Calculated properties

crystal	symmetry	functional	result
Zr6CoSb2	P-62m	r2SCAN	mean Bader charge (Zr) 0.98 e; mean Bader charge (Co) -2.23 e; mean Bader charge (Sb) -1.84 e
Sr2F5	Ibam	r2SCAN	mean Bader charge (Sr) 1.73 e; mean Bader charge (F) -0.69 e
CsNaHfO3	Cmcm	r2SCAN	mean Bader charge (Cs) 0.81 e; mean Bader charge (Na) 0.88 e; mean Bader charge (Hf) 2.53 e; mean Bader charge (O) -1.41 e
Ta2MoRh	Fm-3m	r2SCAN	mean Bader charge (Ta) 1.00 e; mean Bader charge (Mo) -0.61 e; mean Bader charge (Rh) -1.38 e
Na3Ba2PaTe6	C2/m	r2SCAN+rVV10	mean Bader charge (Na) 0.86 e; mean Bader charge (Ba) 1.39 e; mean Bader charge (Pa) 1.96 e; mean Bader charge (Te) -1.22 e
MgNi	Pm-3m	r2SCAN	mean Bader charge (Mg) 1.56 e; mean Bader charge (Ni) -1.56 e
Ni2BeSi2	P-3m1	r2SCAN	mean Bader charge (Ni) -1.17 e; mean Bader charge (Be) 1.58 e; mean Bader charge (Si) 0.38 e
Y6ZnTe5	C2/m	r2SCAN+rVV10	mean Bader charge (Y) 1.65 e; mean Bader charge (Zn) -2.34 e; mean Bader charge (Te) -1.51 e
Mn3Sn	Fm-3m	r2SCAN	mean Bader charge (Mn) 0.24 e; mean Bader charge (Sn) -0.71 e
C5H4IN2O2Rh	P2_1/c	r2SCAN+rVV10	mean Bader charge (Rh) 0.58 e; mean Bader charge (C) 0.61 e; mean Bader charge (O) -1.20 e; mean Bader charge (N) -0.82 e; mean Bader charge (H) 0.21 e; mean Bader charge (I) -0.45 e
C12H12Cl2N2Pt	C2/c	r2SCAN+rVV10	mean Bader charge (N) -1.25 e; mean Bader charge (H) 0.08 e; mean Bader charge (Pt) 0.73 e; mean Bader charge (C) 0.16 e; mean Bader charge (Cl) -0.54 e
CrPd4Cu	P4/mmm	r2SCAN	mean Bader charge (Cr) 0.88 e; mean Bader charge (Pd) -0.29 e; mean Bader charge (Cu) 0.26 e